Compound & Space group & System & Method & Work function φ [eV] \\
\hline
MnGd$_3$I$_3$ (10-1) & P2$_1$/m & I termination above I and Gd & r2SCAN+rVV10 & 3.63 \\
Pt$_3$Mg$_5$ (101) & I4/mcm & film 4.7 angstroms in thickness & hybrid DFT (HSE06) & 3.68 \\
AgAu$_3$Sc$_2$ (110) & P4mm & film 9.9 angstroms in thickness & HSEsol & 4.29 \\
LaBaTe$_2$ (11-20) & R-3m & film 4.6 angstroms in thickness & r2SCAN+rVV10 & 2.41 \\